First-principles data

Sn in place of Ge at the interface of NiGe(101) on Ge(111) (1.79×10¹⁴ per cm²) was studied in HSE06 hybrid DFT (remark: an idealized interface; the same calculation in r2SCAN failed its lab check), where its energy relative to the main interface site (in place of Ge, in the interior of Ge) equals 0.54 eV, its energy relative to the main interface site (in place of Ge, in the third atomic layer of Ge) equals 0.44 eV, its energy relative to the main interface site (in place of Ge, in the first atomic layer of NiGe) equals 0.00 eV and its energy relative to the main interface site (in place of Ge, in the interior of NiGe) equals 0.47 eV.